Simulation summary

| crystal | space group | system | functional | remark | result | experiment |
|---|---|---|---|---|---|---|
| Cs2TlNiCl6 | P4/mmm | - | r2SCAN+rVV10 | - | calculated density 4.45 g/cm3; ΔE vs. competing phases 54 meV/atom; cohesive energy 3.28 eV atom⁻¹ | - |
| Cu4MnS4 | I-42m | - | DFT-r2SCAN | - | calculated density 4.79 g/cm3; ΔE vs. competing phases 16 meV/atom; cohesive energy 3.85 eV atom⁻¹; electronic DOS g(EF) 0.37 per eV per atom | - |
| Fe7Al | Im-3m | - | DFT-r2SCAN | - | calculated density 7.28 g/cm3; ΔE vs. competing phases 6 meV/atom; cohesive energy 4.63 eV atom⁻¹; electronic DOS g(EF) 0.37 per eV per atom | - |
| Ru₅Ta₄Sc | P4/mmm | - | DFT-r2SCAN | - | calculated density 13.3 g/cm3 | - |
| Xe (xenon) | Im3̄m | external pressure of 4 GPa | HSE06+D3 | - | calculated density 5.003 g/cm3; average nearest-neighbor distance 3.840 angstrom; shortest Xe nearest-neighbor distance 3.840 angstrom | Xe (fcc, Fm-3m) at ambient pressure: density = 3.78 g/cm³ |
| Ba2PdGe | Amm2 | - | DFT-r2SCAN | - | calculated density 5.80 g/cm3 | - |
| Se₀.₃₃As₀.₂₃Ga₀.₂₃Ge₀.₂₁ glass | - | - | r2SCAN+rVV10 | a learned potential made the glass | mass density (ρ) 4.94 g/cm3 | - |
| Fe₃HoGe₂ | P6₃/mmc | - | DFT-r2SCAN | - | calculated density 8.41 g/cm3; ΔE vs. competing phases 20 meV/atom; electronic DOS g(EF) 0.58 per eV per atom | - |
| K₃Sb₂N₂O₆F₇ | C2/m | - | DFT-r2SCAN | - | calculated density 3.42 g/cm3 | - |
| Sr₄As₂Te | I4̄2d | - | r2SCAN+rVV10 | - | calculated density 4.75 g/cm3; ΔE vs. competing phases -26 meV/atom; cohesive energy 3.92 eV atom⁻¹ | - |
| galena (PbS) | Fm-3m | - | r2SCAN+rVV10 | - | calculated density 7.58 g/cm3; cohesive energy 3.76 eV atom⁻¹ | density = 7.58 g/cm³ (galena, 298 K, approximate), cohesive energy = 570 kJ/mol (heats of formation) |
| Al₄Ru₆WTi | Pmmm | superlattice period 1 + 1 | DFT-r2SCAN | - | calculated density 9.491 g/cm3; average nearest-neighbor distance 2.579 angstrom; unit-cell parameter a 3.044 angstrom; b 4.276 angstrom; lattice parameter c 12.71 angstrom; average bond length from Ti to its 8 closest atoms 2.634 angstrom | - |